Calculated properties

DFT-HSE06 gives BaZnOSe (P3m1) a computed minimum direct band gap of 2.95 eV, a bandgap calculated with spin–orbit coupling (SOC) of 2.82 eV and a computed lowest direct energy gap with spin–orbit effects of 2.82 eV.

r2SCAN + SOC predicts that Cu3AsS4 (P-43m) (remark: The undoped crystal's own electrons and holes change the coefficient by 10 μV/K or more up to 10²¹ per cm³ at 300 K, up to 10²¹ at 600 K and up to 10²¹ at 900 K, and the second set's often at heavier doping and lower temperature too. Those values hang on the overlap, and on giving electrons and holes the same relaxation time. r2SCAN can close a real gap. HSE06 gives these bands no gap) has a thermopower of the undoped material at 300 K assuming DOS-proportional scattering of 2 uV/K, a thermopower of the undoped material at 600 K assuming DOS-proportional scattering of -16 uV/K and a thermopower of the undoped material at 900 K assuming DOS-proportional scattering of -27 uV/K.

r2SCAN+U gives Ti3NiBi2Pb2O12 (P1) an E above hull of 22 meV per atom, a mass density of 7.71 g/cm^3 and a ΔH_f (incl. SOC) of -2.151 eV/atom.

DFT-r2SCAN gives Bi2Ba3O8 (R-3m) a formation energy of -1.92 eV/atom.

DFT-r2SCAN gives ZnCoMgLa2 (P4/mmm) a mean atomic volume of 26.2 A^3/atom.

DFT-r2SCAN gives NpCs2O4 (I4/mmm) a second-order elastic constant C11 of 134 GPa, a second-order elastic constant C12 of 28.2 GPa, a second-order elastic constant C13 of 19.9 GPa, a second-order elastic constant C33 of 49.8 GPa, a second-order elastic constant C44 of 10.9 GPa and a second-order elastic constant C66 of 41.0 GPa.

r2SCAN+rVV10 gives Ta2SiO7 (Cmmm) a mean atomic volume of 11.4 A^3/atom.

r2SCAN+U shifted to the HSE06 gap gives bartelkeite (PbFeGe3O7(OH)2·H2O) a photon energy at which the direct absorption coefficient reaches 1 μm⁻¹ of 4.19 eV, a computed excess of the optical onset over the energy gap of 1.02 eV, a photon energy at which the direct absorption coefficient reaches 10 μm⁻¹ of 5.10 eV, a direct optical absorption coefficient α at λ = 589 nm of 0.00 per μm and a η_max of an ideal 0.5 μm thick solar cell (direct transitions only) of 0.4 %.

DFT-r2SCAN predicts that CrW2V2 (C2/m) has a free-carrier plasma energy without interband screening of 5.20 eV, a minimum unscreened plasma energy over polarizations of 5.01 eV, a lowest plasmon energy ħω_pl of 11.01 eV, a solar absorptance at zero transmittance of 35 %, a luminous transmittance T_lum for a 10 nm thin film of 15 % and a hyperbolic window width of 0.00 eV.

HSE06+BSE predicts that Ba2SF2 (P-3m1) has a binding energy E_bind of the lowest momentum-direct exciton of 0.853 eV, a lowest optically allowed excitonic transition energy of 3.718 eV and a real part of the complex refractive index at 589 nm with excitonic effects of 1.995.

r2SCAN + SOC gives electrons in MgZrPt2Sb2 (I-42d) (remark: The undoped crystal's own electrons and holes change the coefficient by 10 μV/K or more up to 10¹⁸ per cm³ at 600 K and up to 10¹⁹ at 900 K, and the second set's often at heavier doping and lower temperature too. Those values, of which some even have their sign reversed, hang on the gap, and on giving electrons and holes the same relaxation time. HSE06 gives these bands a gap of 0.46 eV) a thermopower S with 1e+18 carriers/cm³ at 600 K of -142 uV/K, a thermopower S with 1e+19 carriers/cm³ at 600 K of -192 uV/K, a thermopower S with 1e+20 carriers/cm³ at 600 K of -115 uV/K and a thermopower S with 1e+21 carriers/cm³ at 600 K of -104 uV/K.

r2SCAN shifted to the HSE06 gap predicts that ordered Cs0.5Rb1.5CdPb (Pm) has a computed excess of the optical onset over the energy gap of 0.35 eV, a photon energy at which the direct absorption coefficient reaches 10 μm⁻¹ of 1.43 eV, a direct optical absorption coefficient α at λ = 589 nm of 71 per μm and a η_max of an ideal 0.5 μm thick solar cell (direct transitions only) of 8.2 %.

DFT-r2SCAN gives crystalline Nb3W deposited on a-HfSiO4, with 2 O/nm² at the interface (remark: a learned potential made the glass; this method failed its lab check) an effective metal work function of 4.248 eV.

DFT-r2SCAN gives ZnGeP2O8 (C2/m) a shortest P–O distance of 1.50 Å, a shortest Ge–O distance of 1.83 Å and a shortest Zn–O distance of 1.90 Å.

DFT-r2SCAN gives FeRh7 (Fm-3m) a N(E_F) of 0.90 per eV per atom.

DFT-HSE06 gives N on B's site in h-BN (P63/mmc) a net magnetic moment of the defect with charge +1 of 1 Bohr magnetons and a net magnetic moment of the defect with charge 0 of 0 Bohr magnetons.